DFT results

## strontium metasilicate (SrSiO$_3$) in Pm$\bar{3}$m, pressurized to 10 GPa
BLYP results
lowest optical-branch frequency at the BZ center (negative for an imaginary mode): 251.7 cm-1
relative permittivity ε$_r$ (electronic contribution, averaged over directions): 3.845
orientationally averaged refractive index in the long-wavelength limit: 1.961
Δn (n$_e$ − n$_o$): 0.000
experimental value: SrSiO3 (monoclinic) at ambient pressure: refractive index = 1.599 (at 589 nm, smaller of two listed indices)

## MnPtCu2 in I4/mmm, +1.5% uniaxial strain along [110]
PET-OMat-S (machine-learned potential) results
lowest optical-branch frequency at the BZ center (negative for an imaginary mode): 139.2 cm-1

## TaIrGe in F-43m, +2% biaxial strain in the (110) plane, other dimensions held
DFT (r2SCAN) results
lowest optical-branch frequency at the BZ center (negative for an imaginary mode): 163.7 cm-1
relative permittivity ε$_r$ (electronic contribution, averaged over directions): 16.88
orientationally averaged refractive index in the long-wavelength limit: 4.108

## iridium germanide (IrGe$_2$) in Fm$\bar{3}$m
DFT (LDA) results
lowest optical-branch frequency at the BZ center (negative for an imaginary mode): 169.8 cm-1

## SbGa$_4$As$_5$ in R3m
PET-OMat-S (machine-learned potential) results
lowest optical-branch frequency at the BZ center (negative for an imaginary mode): 14.89 cm-1

## beryllium arsenide (Be$_3$As$_2$) in P6$_3$/mmc
r²SCAN+D4 results
lowest optical-branch frequency at the BZ center (negative for an imaginary mode): -251.8 cm-1
relative permittivity ε$_r$ (electronic contribution, averaged over directions): 9.870
orientationally averaged refractive index in the long-wavelength limit: 3.142
Δn (n$_e$ − n$_o$): 0.257

## W$_2$Mo$_2$Si$_7$Ge in I4mm, pressurized to 4.5 GPa
DFT (r2SCAN) results
lowest optical-branch frequency at the BZ center (negative for an imaginary mode): 159.3 cm-1

## Ga$_4$Te$_3$Se in Pm, shear strain of +3% between the [100] and [010] directions
PET-OMat-S+D3(BJ) (machine-learned potential) results
lowest optical-branch frequency at the BZ center (negative for an imaginary mode): 43.53 cm-1

## manganese vanadium fluoride (MnVF$_6$) in R$\bar{3}$
PET-OMat-S (machine-learned potential) results
lowest optical-branch frequency at the BZ center (negative for an imaginary mode): 64.38 cm-1

## Ta$_2$Ti$_2$GeSi in P4mm
hybrid DFT (HSE06) results
lowest optical-branch frequency at the BZ center (negative for an imaginary mode): 56.90 cm-1

## Ti4RhPd in P4/mmm, -3% biaxial strain in the (001) plane
PET-OMat-S (machine-learned potential) results
lowest optical-branch frequency at the BZ center (negative for an imaginary mode): 93.18 cm-1

## zinc-blende cadmium telluride in F$\bar{4}$3m, shear strain of +3.38% between the [001] and [110] directions
DFT (r2SCAN) results
lowest optical-branch frequency at the BZ center (negative for an imaginary mode): 134.9 cm-1

## CsLuS2 in P63/mmc
r²SCAN+D3(BJ)-ATM results
lowest optical-branch frequency at the BZ center (negative for an imaginary mode): 36.30 cm-1
relative permittivity ε$_r$ (electronic contribution, averaged over directions): 4.756
orientationally averaged refractive index in the long-wavelength limit: 2.181
Δn (n$_e$ − n$_o$): -0.116

## MgHfNi4 in F-43m
BEEF-vdW results
lowest optical-branch frequency at the BZ center (negative for an imaginary mode): 99.79 cm-1

## TaZnAl$_2$ intermetallic in P4/mmm
DFT (PBEsol) results
lowest optical-branch frequency at the BZ center (negative for an imaginary mode): 138.8 cm-1

## yttrium germanide (YGe$_3$) in Cmcm, +2.4% equibiaxial strain in (010)
rev-vdW-DF2 results
lowest optical-branch frequency at the BZ center (negative for an imaginary mode): 36.99 cm-1

## In3P2Sb in I-4m2
DFT (r2SCAN) results
lowest optical-branch frequency at the BZ center (negative for an imaginary mode): 46.29 cm-1
average κ$_L$ at 300 K: 15.71 W m⁻¹ K⁻¹
lattice thermal conductivity perpendicular to the c axis at 300 K: 17.96 W m⁻¹ K⁻¹
Tr(κ$_L$)/3 at 300 K with zero isotopic mass variance: 15.80 W m⁻¹ K⁻¹

## Ag$_2$HgSnSe$_2$Te$_2$ in Fmm2
DFT (PBEsol) results
lowest optical-branch frequency at the BZ center (negative for an imaginary mode): 17.44 cm-1
average κ$_L$ at 300 K: 0.721 W m⁻¹ K⁻¹
Tr(κ$_L$)/3 at 300 K with zero isotopic mass variance: 0.722 W m⁻¹ K⁻¹

## BaPd$_2$Sn intermetallic in R$\bar{3}$m, fixed BaRh$_2$Sn cell
DFT (r2SCAN) results
lowest optical-branch frequency at the BZ center (negative for an imaginary mode): 57.38 cm-1

## ScNb$_2$Mn$_3$ intermetallic in P4/mmm, pressurized to 4 GPa
DFT (PBEsol) results
lowest optical-branch frequency at the BZ center (negative for an imaginary mode): 86.27 cm-1

## Cd$_2$La$_2$CuAgP$_4$ in Cm
DFT (r2SCAN) results
lowest optical-branch frequency at the BZ center (negative for an imaginary mode): 63.76 cm-1

## Mo3Co3Al2 in R32, at 12 GPa
EAM (force field) results
lowest optical-branch frequency at the BZ center (negative for an imaginary mode): 74.63 cm-1

## Ag$_2$GaBO$_4$ in I$\bar{4}$, +0.75% equibiaxial strain in (001)
hybrid DFT (HSE06) results
lowest optical-branch frequency at the BZ center (negative for an imaginary mode): 74.80 cm-1

## Ag$_2$SiSe$_2$Te in Cmc2$_1$
DFT (PBEsol) results
lowest optical-branch frequency at the BZ center (negative for an imaginary mode): 25.28 cm-1